Calculated properties

NiBO3 [Pmma] by r²SCAN+rVV10 -> conventional cell volume (Z = 2) 82.00 Å³
As2Sr3 [P-3m1] by HSE06 (remark: doubtful: it relaxed to a cell whose proportions differ from the given one's by over 8%) -> unit cell volume (Z = 1) 168.9 Å³
AlAsLaZn2 [P4/nmm] by PBEsol -> unit cell volume 198.0 Å³, number of atoms in the cell 10
MgTiZn6 [P4/mmm] by r²SCAN -> cell volume (8 atoms) 121.0 Å³
Ga2O40Sn19Sr19 [C2] by HSE06+D3 -> unit cell volume 3106 Å³, number of atoms in the cell 160, volume per atom 19.41 Å³
Ca4CdO5 [I4/m] by r²SCAN -> unit cell volume (Z = 2) 271.8 Å³
CsTl(SH)2 [I4/m] by r²SCAN+rVV10 -> unit cell volume 560.4 Å³, number of formula units Z 4, volume per atom 23.35 Å³
ordered Al0.25In0.75P0.5As0.5 [Fmm2] by SevenNet-l3i5 (machine-learned potential) -> unit cell volume 848.6 Å³, number of atoms in the cell 32, volume per atom 26.52 Å³
CHf2S MAX phase by r²SCAN -> unit-cell volume (Z = 2) 118.7 Å³
AlNaO4Si [I-4] by rSCAN -> unit-cell volume 184.5 Å³, number of formula units Z 2
ordered SrTe0.75S0.25 [Pm-3m] by PBEsol+D3(BJ) -> volume of the unit cell (8 atoms) 260.1 Å³, volume per atom 32.51 Å³
c-AsB by PET-OMAD-S (machine-learned potential) -> cell volume V 109.1 Å³, number of atoms in the cell 8
ordered CdTe0.25Se0.75 [P-43m] by PET-OMat-S (machine-learned potential) -> unit cell volume (8 atoms) 251.6 Å³
AsAuO3 [Pnna] by r²SCAN -> unit-cell volume (Z = 4) 400.0 Å³
IMnO2Sr [Cmcm] by r²SCAN+U -> unit cell volume (Z = 4) 431.2 Å³
Mg2NpO8Pa [Cmmm] by r²SCAN -> unit-cell volume 305.0 Å³, number of formula units Z 2